Simulation summary

crystal; space group; method; result
BaTiO3; Amm2, #38; r2SCAN meta-GGA; unit cell volume (Z = 2) 130.2 Å³
Cu2ClI; P3m1, #156; PET-MAD-S 1.6 (machine-learned potential); "cell volume V 93.18 Å³; number of formula units Z 1; volume per atom 23.29 Å³"
Rb3CeU2S6; C2/m, #12; r2SCAN+rVV10; unit cell volume (Z = 2) 693.4 Å³
GeV3OS4; P-1, #2; r2SCAN+rVV10; "unit cell volume 1207 Å³; number of formula units Z 8"
MgTlIn; P-62m, #189; r2SCAN meta-GGA; unit cell volume (9 atoms) 234.5 Å³
TaTiSi2P2; P4mm, #99; PET-OMAD-S (machine-learned potential); "volume of the unit cell 87.39 Å³; number of atoms in the cell 6; volume per atom 14.56 Å³"
HfAl2; I41/amd; r2SCAN meta-GGA; "volume of the conventional unit cell 417.8 Å³; number of formula units Z 8; volume per atom 17.41 Å³"
Sc4SiSe3; Cmmm, #65; DFT (PBEsol); unit-cell volume (16 atoms) 315.9 Å³
Sc2HgIn; Fm-3m, #225; r2SCAN+SOC; "volume of the unit cell 349.5 Å³; number of atoms in the cell 16; volume per atom 21.84 Å³"
In3Al2Ga2P2As5; Cm, #8; MACE-MPA-0 (machine-learned potential); cell volume (28 atoms) 704.5 Å³
LaNi2Ge2; I4/mmm; vdW-DF-C09; unit cell volume (10 atoms) 170.5 Å³
Rb3RhO4; I4/mmm, #139; r2SCAN meta-GGA; volume of the conventional unit cell (16 atoms) 326.2 Å³
PbS; C2/m; r2SCAN meta-GGA; "volume of the unit cell 1594 Å³; number of formula units Z 28"
CsNaCl2; R-3m, #166; PET-OMAD-S (machine-learned potential); "unit cell volume (hexagonal axes) 363.9 Å³; number of formula units Z 3"
Li2AgPSe2S2; Fmm2, #42; r2SCAN meta-GGA; "cell volume V 688.6 Å³; number of formula units Z 4"
Mo6IrPt; P4/mmm, #123; PET-MAD-S 1.6 (machine-learned potential); unit cell volume (Z = 1) 122.5 Å³